{"compound": "MgBr6", "space_group": "P-1, No. 2", "method": "r2SCAN+rVV10", "electron mass (at 3° from [101]) [m_e]": 0.15, "electron mass (at 31° from the normal to the bc plane) [m_e]": 8.6, "electron mass (at 19° from the normal to the ac plane) [m_e]": 16}
{"compound": "HfCoF6", "space_group": "C2/m, No. 12", "method": "r2SCAN+U+rVV10", "electron mass (along a) [m_e]": 8.1}
{"compound": "C18H20N6O6", "space_group": "P-1, No. 2", "method": "r2SCAN+rVV10", "electron mass (at 17° from [1−10]) [m_e]": 4.4, "electron mass (at 12° from [101]) [m_e]": 5.5, "electron mass (at 5° from [11−1]) [m_e]": 14}
{"compound": "AuNa5O4", "space_group": "C2/m, No. 12", "method": "r2SCAN meta-GGA", "electron mass (at 2° from [101]) [m_e]": 0.64, "electron mass (along b) [m_e]": 1.3, "electron mass (at 2° from [10−1]) [m_e]": 5.5}
{"compound": "CdBaSbH", "space_group": "P4/nmm, No. 129", "method": "r2SCAN+rVV10", "electron mass (in the ab plane) [m_e]": 0.14, "electron mass (along c) [m_e]": 1.0}
{"compound": "Li4Y3PuTe8", "space_group": "R-3m", "method": "r2SCAN+rVV10", "electron mass (in the ab plane) [m_e]": 4.8, "electron mass (along c) [m_e]": 13}
{"compound": "Nb6NaO15F", "space_group": "Amm2, No. 38", "method": "r2SCAN meta-GGA", "electron mass (along a) [m_e]": 0.46, "electron mass (along c) [m_e]": 2.5, "electron mass (along b) [m_e]": 3.1}
{"compound": "AgS2Cl", "space_group": "C2/m", "method": "r2SCAN+rVV10", "electron mass (at 15° from the normal to the ab plane) [m_e]": 0.19, "electron mass (along b) [m_e]": 0.39, "electron mass (at 15° from a) [m_e]": 3.4}
{"compound": "BiCaCs", "space_group": "P4/nmm, No. 129", "method": "r2SCAN+rVV10", "electron mass (in the ab plane) [m_e]": 0.19, "electron mass (along c) [m_e]": 0.22}
{"compound": "CaB3O6H", "space_group": "Pna2_1, No. 33", "method": "r2SCAN meta-GGA", "electron mass (along c) [m_e]": 0.65, "electron mass (along b) [m_e]": 0.66, "electron mass (along a) [m_e]": 0.72}
{"compound": "Ag2TeS3", "space_group": "Cmc21", "method": "r2SCAN+rVV10", "electron mass (along a) [m_e]": 0.99, "electron mass (along c) [m_e]": 1.2, "electron mass (along b) [m_e]": 1.5}
{"compound": "BiZnSrH", "space_group": "P3m1, No. 156", "method": "r2SCAN meta-GGA", "electron mass (in the ab plane) [m_e]": 0.053, "electron mass (along c) [m_e]": 0.42}
{"compound": "Bi2Sr3Na3Sb", "space_group": "P-62m, No. 189", "method": "r2SCAN+rVV10", "electron mass (in the ab plane) [m_e]": 0.17, "electron mass (along c) [m_e]": 0.093}
{"compound": "MnAgCsTe2", "space_group": "Cmme, No. 67", "method": "r2SCAN+rVV10", "electron mass (along a) [m_e]": 0.57, "electron mass (along b) [m_e]": 0.62, "electron mass (along c) [m_e]": 0.63}
{"compound": "Ca2CoTiO6", "space_group": "P21/c", "method": "r2SCAN+U", "electron mass (along b) [m_e]": 2.0, "electron mass (at 23° from the normal to the bc plane) [m_e]": 2.1, "electron mass (at 4° from [10−1]) [m_e]": 9.5}
{"compound": "Sr2BaPo3", "space_group": "P-3m1, No. 164", "method": "r2SCAN+rVV10", "electron mass (in the ab plane) [m_e]": 0.36, "electron mass (along c) [m_e]": 0.37}
{"compound": "ZrGeTe3Se", "space_group": "Cmc2_1, No. 36", "method": "r2SCAN+rVV10", "electron mass (along a) [m_e]": 0.41, "electron mass (along c) [m_e]": 0.51, "electron mass (along b) [m_e]": 0.87}
{"compound": "RbGdSe2O8", "space_group": "C2/m, No. 12", "method": "r2SCAN meta-GGA", "electron mass (along b) [m_e]": 0.61, "electron mass (at 9° from a) [m_e]": 0.74, "electron mass (at 9° from the normal to the ab plane) [m_e]": 0.88}
{"compound": "C15H15F3N4O2", "space_group": "P-1, No. 2", "method": "r2SCAN+rVV10", "electron mass (at 3° from [011]) [m_e]": 1.9, "electron mass (at 23° from a) [m_e]": 18, "electron mass (at 21° from [1−11]) [m_e]": 46}
{"compound": "LiBaTmCl6", "space_group": "P-31c", "method": "r2SCAN+rVV10", "electron mass (in the ab plane) [m_e]": 2.5, "electron mass (along c) [m_e]": 3.5}
{"compound": "CrPSe3S", "space_group": "C2/m, No. 12", "method": "r2SCAN+rVV10", "electron mass (along b) [m_e]": 0.49, "electron mass (at 7° from the normal to the bc plane) [m_e]": 0.97, "electron mass (at 7° from c) [m_e]": 2.4}
{"compound": "defect chalcopyrite Al2CdSe4", "space_group": "I-4, No. 82", "method": "r2SCAN+rVV10", "electron mass (in the ab plane) [m_e]": 0.19, "electron mass (along c) [m_e]": 0.33}
{"compound": "Zn2GdNdAs2O2", "space_group": "P4mm, No. 99", "method": "r2SCAN meta-GGA", "electron mass (in the ab plane) [m_e]": 0.21, "electron mass (along c) [m_e]": 1.1}
{"compound": "AcAuSbH", "space_group": "P3m1", "method": "r2SCAN meta-GGA", "electron mass (in the ab plane) [m_e]": 0.26, "electron mass (along c) [m_e]": 0.52}
{"compound": "BaSc2Te4", "space_group": "Cmcm", "method": "r2SCAN+rVV10", "electron mass (along a) [m_e]": 0.29, "electron mass (along b) [m_e]": 0.68, "electron mass (along c) [m_e]": 0.99}
{"compound": "Mn2MgI6", "space_group": "C2/m, No. 12", "method": "r2SCAN+U+rVV10", "electron mass (along b) [m_e]": 0.50, "electron mass (at 4° from the normal to the ab plane) [m_e]": 48}
{"compound": "TiP2Se6", "space_group": "Fdd2, No. 43", "method": "r2SCAN+rVV10", "electron mass (along c) [m_e]": 1.5, "electron mass (along b) [m_e]": 4.9, "electron mass (along a) [m_e]": 7.3}
{"compound": "C4H12N4O6", "space_group": "C2/c", "method": "r2SCAN+rVV10", "electron mass (along b) [m_e]": 3.8, "electron mass (along c) [m_e]": 4.2, "electron mass (normal to the bc plane) [m_e]": 20}
{"compound": "CrMn2F6", "space_group": "P4_2/mnm, No. 136", "method": "r2SCAN+U", "electron mass (in the ab plane) [m_e]": 1.7, "electron mass (along c) [m_e]": 1.8}
{"compound": "In2CaTe4", "space_group": "Cccm, No. 66", "method": "r2SCAN+rVV10", "electron mass (along a) [m_e]": 0.21, "electron mass (along c) [m_e]": 0.36, "electron mass (along b) [m_e]": 0.49}
{"compound": "Tl3Tb2SbSe6", "space_group": "C2/m", "method": "r2SCAN+rVV10", "electron mass (at 3° from [10−1]) [m_e]": 0.12, "electron mass (at 3° from [101]) [m_e]": 0.40, "electron mass (along b) [m_e]": 0.46}
{"compound": "CeAlB2O6", "space_group": "R-3, No. 148", "method": "r2SCAN+U", "electron mass (in the ab plane) [m_e]": 7.7, "electron mass (along c) [m_e]": 5.4}